Computed values

| Compound | Symmetry | Method | Remark | net magnetic moment per f.u. [μB] |
|---|---|---|---|---|
| Ru3Co | P-6m2 | PBE | - | 1.21 |
| NbRuSb half-Heusler | - | r2SCAN+rVV10 | - | 0.00 |
| Sb2Te3 | I4/m | r2SCAN+D4 | - | 0.00 |
| Mn3Si (trimanganese silicide) | Pmmn | r²SCAN | - | 2.05 |
| Mg3Ag12Hg3Ga2 | R32 | r²SCAN | - | 0.00 |
| Ti2Co6B | Fm-3m | MS2 | - | 2.95 |
| Li2Ni2Ga2Al | R-3m | r²SCAN | - | 0.00 |
| alpha-Sr2CrO4 | I4/mmm | PBE | other calculations of this phase find no net moment | 2.00 |
| TiFe2NiSi3 | C2/m | r²SCAN | - | 0.00 |
| K2ThMo3O12 | C2/c | r²SCAN | - | 0.00 |
| TiFeO3 | R-3c | AM05 | not the ground state | 4.00 |
| Cu4MnHgGe2Te8 | Amm2 | GAM | another spin order may be lower | 4.98 |